DFT results

CsAgF5 (cesium silver fluoride) (space group Immm) by r2SCAN shifted to the HSE06 gap -> optical permittivity ε_opt 18.1, long-wavelength Δn 5.070, 589 nm birefringence 1.758, absorption threshold for vertical transitions at α = 1 μm⁻¹ 1.43 eV, calculated absorption edge offset above Eg 0.06 eV
CsPb3Cl7 (space group C2/m) by r2SCAN+rVV10 -> calculated bandgap 3.47 eV
K2TiF6 (potassium titanium fluoride) (space group P-3m1) by r²SCAN -> distance to the convex hull 0.0 meV/atom, atomisation energy per atom 4.83 eV/atom, mass per unit volume 3.08 g cm⁻³; vs expt.: density 3.012 g/cm³ (trigonal)
t-ZrO2, substitutional molybdenum on the zirconium site (MoZr) by HSE06 -> transition level ε(2-/-) measured from the VBM 5.35 eV, transition level ε(2-/-) measured down from the CBM 0.36 eV
Ni4Ga3Al (space group P4/mmm) by r²SCAN -> stiffness coefficient c11 208 GPa, stiffness coefficient c12 163 GPa, stiffness coefficient c13 163 GPa, stiffness coefficient c33 209 GPa, stiffness coefficient c44 107 GPa, stiffness coefficient c66 109 GPa
U2PtSi2 (uranium platinum silicide) (space group C2/m) by r²SCAN -> U spin moment magnitude (with SOC) 1.17 μ_B
intermetallic Y3Pt4Zn2 (space group C2/m) by r²SCAN -> stiffness coefficient c11 122 GPa, stiffness coefficient c12 124 GPa, stiffness coefficient c13 89.9 GPa, stiffness coefficient c22 181 GPa, stiffness coefficient c23 106 GPa, stiffness coefficient c33 138 GPa
ScSb4Te2 (space group R-3m) by r2SCAN+D4 -> formation energy -0.50 eV/atom